| Crystal | Space group | Functional | Result | measured |
|---|---|---|---|---|
| cubic Br$_6$CeCs$_2$Li | No. 225 | r²SCAN+U shifted to the HSE06 gap | refractive index at long wavelengths 1.67; electronic permittivity 2.78; refractive index at 589 nm 1.69; Abbe number 51; onset of direct absorption at 1 per μm 6.10 eV; calculated onset above band gap 1.30 eV | - |
| monoclinic C$_6$H$_9$KO$_8$ | No. 4 | r²SCAN+rVV10 shifted to the HSE06 gap | refractive index at long wavelengths 1.59; electronic permittivity 2.53; refractive index at 589 nm 1.60; birefringence at long wavelengths 0.104; birefringence at 589 nm 0.110; Abbe number 69 | - |
| cubic Be$_3$O$_{12}$SSi$_3$Zn$_4$ | No. 218 | r²SCAN shifted to the HSE06 gap | refractive index at long wavelengths 1.71; electronic permittivity 2.94; refractive index at 589 nm 1.73; Abbe number 53; onset of direct absorption at 1 per μm 5.99 eV; calculated onset above band gap 0.14 eV | - |
| Tl2Ba3UO9 | P-3m1 | r²SCAN shifted to the HSE06 gap | refractive index at long wavelengths 2.18; electronic permittivity 4.77; refractive index at 589 nm 2.30; birefringence at long wavelengths 0.011; birefringence at 589 nm 0.052; onset of direct absorption at 1 per μm 2.76 eV | - |
| trigonal O$_3$TaTl | No. 163 | r²SCAN+rVV10 shifted to the HSE06 gap | refractive index at long wavelengths 2.19; electronic permittivity 4.79; refractive index at 589 nm 2.28; birefringence at long wavelengths 0.051; birefringence at 589 nm 0.056; Abbe number 19 | - |
| triclinic Na$_3$O$_6$Ti$_2$V | No. 2 | r²SCAN+U shifted to the HSE06 gap | refractive index at long wavelengths 2.23; electronic permittivity 4.95; refractive index at 589 nm 2.79; birefringence at long wavelengths 0.488; birefringence at 589 nm 1.520; onset of direct absorption at 1 per μm 1.81 eV | - |
| triclinic C$_4$H$_5$O$_4$NS | No. 2 | r²SCAN+rVV10 shifted to the HSE06 gap | refractive index at long wavelengths 1.71; electronic permittivity 2.91; refractive index at 589 nm 1.74; birefringence at long wavelengths 0.321; birefringence at 589 nm 0.367; Abbe number 30 | - |
| tetragonal CoCuMnO$_4$ | No. 91 | r²SCAN+U shifted to the HSE06 gap | refractive index at long wavelengths 3.53; electronic permittivity 12.4; refractive index at 589 nm 1.88; birefringence at long wavelengths 0.007; birefringence at 589 nm 0.237; onset of direct absorption at 1 per μm 1.20 eV | - |
| triclinic C$_5$H$_7$N$_5$O$_6$ | No. 2 | r²SCAN+rVV10 shifted to the HSE06 gap | refractive index at long wavelengths 1.76; electronic permittivity 3.10; refractive index at 589 nm 1.80; birefringence at long wavelengths 0.479; birefringence at 589 nm 0.529; Abbe number 25 | - |
| orthorhombic Cl$_2$PdSe$_8$ | No. 61 | r²SCAN+rVV10 shifted to the HSE06 gap | refractive index at long wavelengths 2.68; electronic permittivity 7.18; refractive index at 589 nm 3.09; birefringence at long wavelengths 0.095; birefringence at 589 nm 0.200; onset of direct absorption at 1 per μm 2.34 eV | - |
| trigonal MoS$_4$W | No. 164 | r²SCAN+rVV10 shifted to the HSE06 gap | refractive index at long wavelengths 3.39; electronic permittivity 11.5; refractive index at 589 nm 4.21; birefringence at long wavelengths 0.756; birefringence at 589 nm 1.606; onset of direct absorption at 1 per μm 2.10 eV | - |
| monoclinic BBiO$_4$Sr | No. 14 | r²SCAN shifted to the HSE06 gap + spin-orbit coupling | refractive index at long wavelengths 1.98; electronic permittivity 3.91; refractive index at 589 nm 2.03; birefringence at long wavelengths 0.088; birefringence at 589 nm 0.101; Abbe number 24 | - |
| trigonal Mo$_2$S$_3$Se | No. 156 | r²SCAN+rVV10 shifted to the HSE06 gap | refractive index at long wavelengths 3.52; electronic permittivity 12.4; refractive index at 589 nm 4.59; birefringence at long wavelengths 0.794; birefringence at 589 nm 1.874; onset of direct absorption at 1 per μm 1.98 eV | - |
| tetragonal NbO$_6$Sr$_2$V | No. 87 | r²SCAN+U shifted to the HSE06 gap | refractive index at long wavelengths 2.22; electronic permittivity 4.93; refractive index at 589 nm 2.33; birefringence at long wavelengths 0.010; birefringence at 589 nm 0.027; onset of direct absorption at 1 per μm 3.48 eV | - |
| PuOBr | P4/nmm | r²SCAN shifted to the HSE06 gap | refractive index at long wavelengths 2.06; electronic permittivity 4.25; refractive index at 589 nm 2.14; birefringence at long wavelengths 0.165; birefringence at 589 nm 0.237; Abbe number 12 | - |
| monoclinic LaNaSe$_4$Sn$_2$ | No. 10 | r²SCAN+rVV10 shifted to the HSE06 gap | refractive index at long wavelengths 3.13; electronic permittivity 9.79; refractive index at 589 nm 3.77; birefringence at long wavelengths 0.151; birefringence at 589 nm 0.244; onset of direct absorption at 1 per μm 1.97 eV | - |
| monoclinic BiO$_3$PbRb | No. 11 | r²SCAN shifted to the HSE06 gap | refractive index at long wavelengths 2.16; electronic permittivity 4.68; refractive index at 589 nm 2.27; birefringence at long wavelengths 0.138; birefringence at 589 nm 0.136; onset of direct absorption at 1 per μm 3.13 eV | - |
| monoclinic Cu$_2$P$_7$ | No. 12 | r²SCAN shifted to the HSE06 gap | refractive index at long wavelengths 3.46; electronic permittivity 12.0; refractive index at 589 nm 4.34; birefringence at long wavelengths 0.052; birefringence at 589 nm 0.174; onset of direct absorption at 1 per μm 1.83 eV | - |
| orthorhombic Cl$_5$TiTl$_2$ | No. 47 | r²SCAN+U+rVV10 shifted to the HSE06 gap | refractive index at long wavelengths 1.94; electronic permittivity 3.77; refractive index at 589 nm 2.00; birefringence at long wavelengths 0.017; birefringence at 589 nm 0.018; onset of direct absorption at 1 per μm 4.12 eV | - |
| Al2SbAs | I-42d | r²SCAN+rVV10 shifted to the HSE06 gap | refractive index at long wavelengths 3.02; electronic permittivity 9.12; refractive index at 589 nm 3.39; birefringence at long wavelengths 0.005; birefringence at 589 nm 0.004; onset of direct absorption at 1 per μm 2.64 eV | - |
| monoclinic Ca$_2$F$_2$Mg$_5$O$_{22}$Si$_8$ | No. 12 | r²SCAN shifted to the HSE06 gap | refractive index at long wavelengths 1.58; electronic permittivity 2.50; refractive index at 589 nm 1.59; birefringence at long wavelengths 0.017; birefringence at 589 nm 0.018; Abbe number 82 | refractive index = 1.593 (fluor-tremolite, monoclinic, at 589 nm, middle principal value) |
| cubic F$_3$FrMn | No. 221 | r²SCAN+U shifted to the HSE06 gap | refractive index at long wavelengths 1.63; electronic permittivity 2.64; refractive index at 589 nm 1.64; Abbe number 72; onset of direct absorption at 1 per μm 6.96 eV; calculated onset above band gap 1.11 eV | - |
| Pb2CdNpO6 | P21/c | r²SCAN shifted to the HSE06 gap | refractive index at long wavelengths 2.31; electronic permittivity 5.34; refractive index at 589 nm 2.40; birefringence at long wavelengths 0.083; birefringence at 589 nm 0.092; Abbe number 20 | - |
| orthorhombic Cl$_3$FRb$_4$ | No. 65 | r²SCAN+rVV10 shifted to the HSE06 gap | refractive index at long wavelengths 1.53; electronic permittivity 2.34; refractive index at 589 nm 1.54; birefringence at long wavelengths 0.004; birefringence at 589 nm 0.004; Abbe number 54 | - |
| Ca3Zr2SnN6 | C2/m | r²SCAN shifted to the HSE06 gap | refractive index at long wavelengths 2.67; electronic permittivity 7.13; refractive index at 589 nm 2.91; birefringence at long wavelengths 0.194; birefringence at 589 nm 0.269; onset of direct absorption at 1 per μm 2.71 eV | - |
| monoclinic Gd$_3$O$_3$Sb | No. 12 | r²SCAN shifted to the HSE06 gap | refractive index at long wavelengths 2.93; electronic permittivity 8.61; refractive index at 589 nm 3.07; birefringence at long wavelengths 0.614; birefringence at 589 nm 0.479; onset of direct absorption at 1 per μm 1.24 eV | - |
| monoclinic Cl$_8$CuFe$_2$Rb | No. 12 | r²SCAN+U+rVV10 shifted to the HSE06 gap | refractive index at long wavelengths 2.06; electronic permittivity 4.26; refractive index at 589 nm 3.40; birefringence at long wavelengths 0.206; birefringence at 589 nm 1.139; onset of direct absorption at 1 per μm 1.82 eV | - |
| monoclinic Ca$_2$Na$_2$O$_6$Re | No. 12 | r²SCAN shifted to the HSE06 gap | refractive index at long wavelengths 1.96; electronic permittivity 3.85; refractive index at 589 nm 1.84; birefringence at long wavelengths 0.203; birefringence at 589 nm 0.363; onset of direct absorption at 1 per μm 1.73 eV | - |
| chalcopyrite As$_2$MgSn | - | r²SCAN+rVV10 shifted to the HSE06 gap | refractive index at long wavelengths 3.09; electronic permittivity 9.57; refractive index at 589 nm 3.75; birefringence at long wavelengths 0.043; birefringence at 589 nm 0.104; onset of direct absorption at 1 per μm 1.41 eV | - |
| trigonal Br$_6$PuRbSr | No. 163 | r²SCAN+rVV10 shifted to the HSE06 gap | refractive index at long wavelengths 1.64; electronic permittivity 2.70; refractive index at 589 nm 1.66; birefringence at long wavelengths 0.018; birefringence at 589 nm 0.020; Abbe number 45 | - |
| trigonal CuInP$_2$Se$_6$ (CIPSe) | No. 163 | r²SCAN+rVV10 shifted to the HSE06 gap | refractive index at long wavelengths 2.93; electronic permittivity 8.57; refractive index at 589 nm 3.41; birefringence at long wavelengths 0.515; birefringence at 589 nm 0.745; onset of direct absorption at 1 per μm 1.70 eV | - |
| monoclinic LaSe$_4$SiTl | No. 4 | r²SCAN+rVV10 shifted to the HSE06 gap | refractive index at long wavelengths 2.58; electronic permittivity 6.65; refractive index at 589 nm 2.77; birefringence at long wavelengths 0.055; birefringence at 589 nm 0.061; Abbe number 11 | - |